DFT results

HSE06+SOC run on orthorhombic Ba2 S4 Sn1 Sr1 (space group Imma), mobile electrons finished: maximum power factor divided by relaxation time at 300 K = 9.7 ×10¹⁰ W/(m K² s), maximum power factor divided by relaxation time at 600 K = 29 ×10¹⁰ W/(m K² s), maximum power factor divided by relaxation time at 900 K = 51 ×10¹⁰ W/(m K² s)
r2SCAN meta-GGA run on orthorhombic Mg5 Sc6 Zn1 (space group Cmmm) finished: relative change in magnetic moment per unit volumetric strain, (dM/M)/(dV/V) = 0.88, bulk modulus = 54.7 GPa
r²SCAN+rVV10 run on monoclinic Pa1 Se4 Sm1 (space group C2/m) (remark: 4f levels left out) finished: calculated minimum direct energy gap = 1.16 eV, calculated band gap with SOC = 0.92 eV, calculated minimum vertical band gap in the presence of SOC = 0.97 eV
DFT-LDA run on YAgTeS (space group Cmm2) (remark: doubtful: it includes the strain energy of another functional's geometry) finished: mixing enthalpy with respect to P-421m YAgS2 and P-421m YAgTe2 = 31.16 meV/atom
r2SCAN meta-GGA run on orthorhombic Fe1 Ni3 (space group Cmmm) finished: volume magnetization μ0M = 1.38 T, spin polarization P at the Fermi energy = -66 % [observed: Fe1 Ni3 (fcc): saturation magnetisation 1.265 T (300 K)]
r2SCAN meta-GGA run on gamma-ZrNiH3 finished: cell volume per atom = 7.9 Å³ per atom
HSE06+SOC run on monoclinic P3 Rh1 Si3 (space group P21) finished: σ/τ (undoped, 900 K) = 0.00025 ×10¹⁸ per Ω m s
r2SCAN meta-GGA run on orthorhombic S2 Sc4 Sn1 (space group Cmcm) finished: nearest-neighbour bond length d(Sc–S) = 2.52 Å, nearest-neighbour bond length d(Sc–Sn) = 2.91 Å
DFT-LDA run on (110) tetragonal Au1 Pd1 Sn1 surface (space group I4mm), 15.0 Å film (remark: doubtful: it includes the strain energy of another functional's geometry) finished: surface energy per unit area = 0.77 J m-2
r2SCAN meta-GGA run on Gd3BiO7 (space group P-1) finished: band-gap shift per unit pressure = 17.9 meV/GPa, calculated hydrostatic deformation potential of the gap (dE_g/dlnV) = -2.61 eV, calculated volume deformation potential of the minimum direct band gap = -2.42 eV, relative change in magnetic moment per unit volumetric strain, (dM/M)/(dV/V) = 0.02, bulk modulus = 146 GPa
r2SCAN meta-GGA run on tetragonal Al2 Ga2 Sn1 (space group I4/mmm) finished: reflectance at a wavelength of 450 nm = 82 %, reflectance at a wavelength of 550 nm = 83 %, reflectance at a wavelength of 633 nm = 80 %, reflectance at a wavelength of 650 nm = 80 %
r²SCAN+D3(BJ) run on monoclinic Hf5 S1 Se8 Te1 (space group Cm) finished: reciprocal of the direction-averaged inverse hole effective mass = 0.284 m₀
r2SCAN meta-GGA run on monoclinic Be1 Li4 O3 (space group Cc) finished: 2p orbital population per O atom (occupied states) = 5.3, occupied O 2p band centre relative to the VBM = -1.49 eV
r2SCAN meta-GGA run on monoclinic Co3 Si5 Y2 (space group C2/c) finished: 4d orbital population per Y atom (occupied states) = 2.4, EF-referenced center of mass of the occupied Y 4d partial DOS = -3.17 eV, 3d orbital population per Co atom (occupied states) = 8.0, EF-referenced center of mass of the occupied Co 3d partial DOS = -2.05 eV, 3p orbital population per Si atom (occupied states) = 2.8, EF-referenced center of mass of the occupied Si 3p partial DOS = -4.01 eV
r2SCAN meta-GGA run on orthorhombic In6 La1 Ni3 (space group Pmmn) finished: ΔEf = -0.37 eV/atom
r²SCAN+U+rVV10 run on rhombohedral Cl8 K1 Rb1 V2 (space group R-3) finished: magnitude of e²qQ/h at the K site = 0.254 MHz, highest nuclear quadrupole resonance frequency of potassium = 0.127 MHz, principal EFG component Vzz at the V site = 0.128 ×10²¹ V/m², η of the EFG at V = 0.00, magnitude of e²qQ/h at the V site = 0.161 MHz, highest nuclear quadrupole resonance frequency of vanadium = 0.035 MHz
DFT (PBEsol) run on In2NAs (space group P-4m2) finished: cell volume per atom = 21.0 Å³ per atom
DFT-LDA run on Heusler Ni2HfAl (space group Fm-3m) finished: cell volume per atom = 13.2 Å³ per atom
r²SCAN+rVV10 run on Cu2TcBr6 (space group R-3) finished: E_above_hull = 0.0 meV/atom, cohesive energy per atom = 3.12 eV/atom, ρ_calc = 5.18 g/cm³
r²SCAN with HSE06 band edges run on perovskite SrHfS3 (space group Pnma), F on S's site, site 4c at 0.48 0.25 0.59 finished: (0/+) thermodynamic transition level above the valence band edge = 2.32 eV, (0/+) thermodynamic transition level below the conduction band edge = 0.00 eV
BLYP run on tetragonal C1 Cd1 Sc2 Sn1 (space group P4/mmm) finished: elastic stiffness c33 = 133.1 GPa, elastic stiffness c44 = 44.91 GPa, Poisson's ratio from the Hill-averaged bulk and shear moduli = 0.243, longitudinal sound velocity vl (polycrystalline) = 5.196 km s⁻¹, isotropic aggregate VS = 3.027 km s⁻¹, elastic-constant Debye temperature TD = 369.3 K
r²SCAN+U+rVV10 run on CoSn2O2F3 (space group P21/c) finished: ΔEf = -2.05 eV/atom
r2SCAN meta-GGA run on FeB-type LaCu finished: plasma frequency along the a axis = 2.9 eV, b-axis plasma energy = 2.0 eV, ħω_p,c = 2.4 eV
r²SCAN+U run on monoclinic La2 Mn1 O6 Rh1 (space group C2/m) finished: elastic constant C11 = 251 GPa, elastic constant C12 = 104 GPa, elastic constant C13 = 137 GPa, elastic constant C22 = 281 GPa, elastic constant C23 = 152 GPa, elastic constant C33 = 267 GPa